First-principles data

r²SCAN predicts that BiF3 [Pnma] has a nearest neighbours (Bi–F) of 2.24 Å.
r2SCAN+U gives VTiLi2O4 [P2/m] a nearest neighbours (Ti–O) of 1.97 Å, a nearest neighbours (Li–O) of 2.06 Å and a nearest neighbours (V–O) of 2.07 Å.
r²SCAN gives GaNi6Te2 [I4mm] a nearest neighbours (Ni–Ga) of 2.47 Å, a nearest neighbours (Ni–Te) of 2.47 Å and a nearest neighbours (Ni–Ni) of 2.48 Å.
r²SCAN predicts that Fe2MgB6 [Immm] has a nearest neighbours (B–B) of 1.71 Å, a nearest neighbours (Fe–B) of 2.04 Å and a nearest neighbours (Mg–B) of 2.59 Å.
r2SCAN+U predicts that GaNiNa2F7 [Imma] has a nearest neighbours (Ga–F) of 1.88 Å, a nearest neighbours (Ni–F) of 1.96 Å and a nearest neighbours (Na–F) of 2.21 Å.
r²SCAN gives BeNa4H6 [Cc] a nearest neighbours (Be–H) of 1.45 Å and a nearest neighbours (Na–H) of 2.15 Å.
r²SCAN predicts that Be2PuLiH8 [P-3] has a nearest neighbours (Be–H) of 1.41 Å, a nearest neighbours (Li–H) of 1.90 Å and a nearest neighbours (Pu–H) of 2.27 Å.
r2SCAN+rVV10 predicts that RhNbTe5 [Cmcm] has a nearest neighbours (Rh–Te) of 2.62 Å and a nearest neighbours (Nb–Te) of 2.81 Å.
r2SCAN+rVV10 predicts that NbBa3P4 [Pnma] has a nearest neighbours (Nb–P) of 2.33 Å, a nearest neighbours (P–P) of 2.43 Å and a nearest neighbours (Ba–P) of 3.14 Å.
r²SCAN gives Ag2Ga3 [Fdd2] a nearest neighbours (Ag–Ga) of 2.69 Å and a nearest neighbours (Ga–Ga) of 2.71 Å.
r²SCAN predicts that ScRhP [Pnma] has a nearest neighbours (Rh–P) of 2.40 Å and a nearest neighbours (Sc–P) of 2.70 Å.
r2SCAN+U+rVV10 predicts that Mn3YCs2Cl12 [R-3m] has a nearest neighbours (Mn–Cl) of 2.42 Å, a nearest neighbours (Y–Cl) of 2.64 Å and a nearest neighbours (Cs–Cl) of 3.82 Å.
r²SCAN predicts that Ba2Sr6PdPt [Fm-3m] has a nearest neighbours (Sr–Pt) of 3.04 Å, a nearest neighbours (Sr–Pd) of 3.09 Å and a nearest neighbours (Ba–Sr) of 4.33 Å.
r2SCAN+rVV10 gives CdPb2I6 [P-31m] a nearest neighbours (Cd–I) of 3.02 Å and a nearest neighbours (Pb–I) of 3.22 Å.
r²SCAN gives Ru2CaSr3O9 [P2_1/c] a nearest neighbours (Ru–O) of 1.88 Å, a nearest neighbours (Ca–O) of 2.22 Å and a nearest neighbours (Sr–O) of 2.50 Å.
r²SCAN predicts that Au3AgCu2 [P4/mmm] has a nearest neighbours (Cu–Au) of 2.68 Å and a nearest neighbours (Ag–Ag) of 2.88 Å.
r²SCAN predicts that YbZnSn [P63mc] has a nearest neighbours (Zn–Sn) of 2.75 Å and a nearest neighbours (Yb–Zn) of 3.01 Å.
r²SCAN predicts that Zr2GeN [P6_3/mmc] has a nearest neighbours (Zr–N) of 2.28 Å and a nearest neighbours (Zr–Ge) of 2.85 Å.
r²SCAN predicts that AlZnRh2 [Pmma] has a nearest neighbours (Rh–Al) of 2.52 Å and a nearest neighbours (Rh–Zn) of 2.58 Å.
r²SCAN predicts that PdZnF4 [I-4] has a nearest neighbours (Zn–F) of 1.91 Å and a nearest neighbours (Pd–F) of 1.98 Å.
r²SCAN gives Fr2ZrTe3O12 [R-3m] a nearest neighbours (Te–O) of 1.87 Å, a nearest neighbours (Zr–O) of 2.08 Å and a nearest neighbours (Fr–O) of 3.21 Å.
r²SCAN gives SrLaPd10 [Pmmm] a nearest neighbours (Pd–Pd) of 2.67 Å, a nearest neighbours (La–Pd) of 3.05 Å and a nearest neighbours (Sr–Pd) of 3.13 Å.
r²SCAN gives GaRhSr6 [Amm2] a nearest neighbours (Rh–Ga) of 2.46 Å, a nearest neighbours (Sr–Rh) of 2.97 Å, a nearest neighbours (Sr–Ga) of 3.32 Å and a nearest neighbours (Sr–Sr) of 3.74 Å.
r²SCAN gives Pt4MgCa [F-43m] a nearest neighbours (Pt–Pt) of 2.66 Å, a nearest neighbours (Ca–Pt) of 3.13 Å and a nearest neighbours (Mg–Pt) of 3.13 Å.